[r2SCAN+U] rhombohedral ScAlCr₂O₆ (R3): highest lattice vibrational frequency = 731 cm⁻¹, highest Γ-point LO phonon wavenumber = 730 cm⁻¹, phonon band centre = 426 cm⁻¹, Debye temp. (from avg. phonon frequency) = 817 K, widest phononic band gap = 0 cm⁻¹, zero-point energy = 79.2 meV/atom
[r2SCAN] trigonal B₃P₂As(112̄0) surface (P3m1), 9.8 Å thick film: average nearest-neighbour interatomic distance = 1.946 Å, slab thickness between the outermost nuclei = 8.784 Å, min. internuclear distance = 1.892 Å